Computed values

crystal & case & method & remark & ΔEf (charge state +1) [eV] & ΔEf (charge state 0) [eV] & ΔEf (charge state -1) [eV] \\
\hline
amorphous La2Si2O7 & chlorine interstitial (Cl_i), average over sites, Fermi level at the valence band maximum, referenced to the Cl2 molecule & HSE06 & this method failed its lab check; a learned potential made the glass & -0.65 & 1.14 & 2.16 \\